DFT results

When the orthorhombic Ca2Ge(001) surface is calculated with the study of adsorption in HSE06+D4 (starting from r2SCAN+rVV10's structures), the HSE06-D4 E_ad of S is -2.45 eV.